Simulation summary

r2SCAN+rVV10 gives La2ZnS4 (Pnma) a La-projected mean phonon frequency of 105 cm^-1, a Zn-projected mean phonon frequency of 142 cm^-1 and a S-projected mean phonon frequency of 218 cm^-1.